Computed values

Ir₄Sc₅Ge₁₀ [P4/mbm, tetragonal] by r2SCAN → net magnetic moment 0.00 μB per formula unit
Mn₃Ni₁₁O₁₆ [C2/m, monoclinic] by r2SCAN+U → magnetic moment per formula unit 3.0 μB
SmPrTe₃ [Pnma, orthorhombic] by r2SCAN (remark: 4f moments left out) → M_tot per f.u. 0.00 Bohr magnetons
RbKMn4As4 [Cmmm] by PBE → magnetic moment 0.00 μB/formula unit
C15 Rh₂Lu [Fd-3m, cubic] by revPBE → net magnetic moment 0.00 μB/formula unit
La3CoSi3I [R3m] by r2SCAN → total spin moment per formula unit 0.00 μB
Ta4Ag3Al4C2 [P-3m1] by r2SCAN → net moment 0.00 μB/formula unit
LaSbTe [P21/m] by optB86b-vdW → M_tot per f.u. 0.00 Bohr magnetons
Pd₂GdSi₂ [I4/mmm, tetragonal] by r2SCAN → total magnetic moment per formula unit 0.00 μB
MgAg₂GeS₄ [Pmn2₁, orthorhombic] by r2SCAN → M_tot per f.u. 0.00 Bohr magnetons
AuPt₆Rh [C2/m, monoclinic] by r2SCAN → magnetic moment 3.4 μB per formula unit
RuCo3 [R-3m] by PBEsol (remark: another spin order may be lower) → magnetic moment 4.18 μB/formula unit
Ba5Ru2O10 [P63/mmc] by r2SCAN → M_tot per f.u. 0.00 Bohr magnetons
LiPdH [P4/mmm] by r2SCAN+rVV10 → net moment per formula unit 0.00 μB
NiCoFe₂ [P4/mmm, tetragonal] by LDA → net moment per formula unit 7.04 μB
Ti₂GeSeS₄ [P2₁/m, monoclinic] by r2SCAN → magnetic moment per formula unit 0.00 μB
SnMn₇O₁₂ [R-3, rhombohedral] by PBE+U (remark: another spin order may be lower) → net moment per formula unit 27.0 μB
CaSb2Te4 [R-3m] by r2SCAN+rVV10 → total spin moment per formula unit 0.00 μB
VO2 [C2/m] by HISS → M_tot per f.u. 1.00 Bohr magnetons
orthorhombic CuGeO₃ [Pmma, orthorhombic] by TPSSh (remark: not the ground state) → magnetic moment per formula unit 1.0 μB
SiP2O7 [P63/m] by r2SCAN → M_tot per f.u. 0.00 Bohr magnetons
NiAs-type VTe by HSE06 → magnetic moment 0.00 μB/formula unit
CaCe2S2F4 [I4/mmm] by r2SCAN → magnetic moment per formula unit 2.00 μB
CuRbTe₂ [P4/nmm, tetragonal] by r2SCAN+rVV10 → net moment per formula unit 0.00 μB
CsSi [P42/nmc] by r2SCAN+rVV10 → total spin moment per formula unit 0.00 μB
Ta₅Ge₃C [P6₃/mcm, hexagonal] by PBEsol → magnetic moment 0.00 μB/formula unit
Ag₆TlF₁₂ [R-3, rhombohedral] by r2SCAN → total magnetic moment 3.00 μB/formula unit
NaSnTeI [P4/nmm] by r2SCAN+rVV10 → total spin moment per formula unit 0.00 μB
AlBeZnAgTe₄ [Pc, monoclinic] by r2SCAN+rVV10 → magnetic moment 0.00 μB/formula unit
La3N2 [Fddd] by r2SCAN+rVV10 → net moment 1.26 μB/formula unit
RuCa₃LiO₆ [R-3c, rhombohedral] by r2SCAN → total spin moment 0.00 μB/formula unit
TmAu4 [I4/m] by PBE (remark: 4f moments left out) → magnetic moment 0.00 μB per formula unit